DFT results

Ag2HgSiO4 [Fmm2] by HSE06 hybrid DFT -> magnetic moment per formula unit 0.00 μB
Co2Ir3 [No. 166] by r2SCAN meta-GGA -> magnetic moment per formula unit 0.00 μB
MoVS4 [No. 187] by DFT (PBEsol) -> magnetic moment per formula unit 0.78 μB
FePtPdNi [No. 47] by DFT (PBE) -> magnetic moment per formula unit 4.72 μB
Co2OCl2 [No. 70] by r2SCAN+U -> magnetic moment per formula unit 0.00 μB
K2Fe5Ge6O19(OH)3 [P3] by r2SCAN+U (remark: the magnetic order is undecided) -> magnetic moment per formula unit 5.00 μB
Sc6FeSn2 [No. 189] by r2SCAN meta-GGA -> magnetic moment per formula unit 1.12 μB
InVO2 [No. 227] by r2SCAN meta-GGA (remark: another spin order may be lower) -> magnetic moment per formula unit 2.00 μB